PtNiCa in Imma; r²SCAN; reflectance (450 nm) 50 %; reflectance (550 nm) 55 %; reflectance (633 nm) 59 %; reflectance (650 nm) 59 %